Calculated properties

Q: What does r2SCAN give for LiScP2O7 (space group P2_1) (remark: signs depend on the cell's orientation)?
A: The Pockels coefficient (r22) is 1.86 pm/V, the Pockels coefficient (r32) is 1.18 pm/V, the Pockels coefficient (r43) is 0.75 pm/V, the Pockels coefficient (r61) is -0.73 pm/V, the Pockels coefficient (r63) is -0.54 pm/V and the Pockels coefficient (r52) is -0.40 pm/V.

Q: What does r2SCAN give for Ti3Co2Ga (space group P4/mmm)?
A: The colour CIELAB (L*) is 76, the colour CIELAB (a*) is -1, the colour CIELAB (b*) is -1 and the colour CIELAB (C*) is 2.

Q: What does r2SCAN give for the interface between Al2Si2O7 and ML WS2 (remark: a learned potential made the glass; this method failed its lab check)?
A: The insulator density is 2.375 g/cm³ and the insulator's optical permittivity is 2.264.

Task: estimate the r2SCAN result for Cr3RuRh2 (space group P4/mmm).
Answer: nearest neighbours (Cr–Rh) 2.65 Å and nearest neighbours (Cr–Ru) 2.65 Å

Task: estimate the HSE06 with spin–orbit coupling result for electrons in RbCu2TaTe4 (space group Ama2).
Answer: highest power factor over relaxation time (300 K) 11 ×10¹⁰ W/(m K² s), highest power factor over relaxation time (600 K) 18 ×10¹⁰ W/(m K² s) and highest power factor over relaxation time (900 K) 21 ×10¹⁰ W/(m K² s)

Q: What does HSE06+D3 give for ordered SbScSe1.5Te1.5 (space group R3m) (-1.5% (0001) biaxial strain)?
A: The theoretical smallest direct gap is 1.073 eV, the energy relative to the unstrained cell is 4.157 meV/atom and the mean in-plane stress, positive in tension is -1.587 GPa.

Q: What does HSE06 give for a (100)-oriented Cu2ZrTe2S surface (space group C2/m) (Cu-terminated, with TeS beneath, from the bulk band edges)?
A: The surface ionization energy is 4.8 eV.

Q: What does r²SCAN+rVV10 give for K3LaPr2Te6 (space group C2/m)?
A: The mean electron effective mass is 0.51 electron masses.

Task: estimate the r²SCAN+rVV10 result for Rb4GeWSe6 (space group P1).
Answer: volume 34 Å³ per atom

Q: What does r2SCAN give for CaNbO3 (space group R-3c)?
A: The net magnetic moment is 0.0 μB per atom.

Task: estimate the r²SCAN+D3(BJ) result for In5BiTe9 (space group Cm).
Answer: volume 32 Å³ per atom

Q: What does HSE06 give for TiNi2Si2 (space group I4/mmm)?
A: The lowest optical phonon at the zone centre (negative if imaginary) is 150.5 cm⁻¹.